First-principles data

DFT (PBEsol) run on Al4 Ni1 Si2 Y1 in #166 finished: volume of the conventional unit cell (hexagonal axes) = 427.5 Å³, number of formula units Z = 3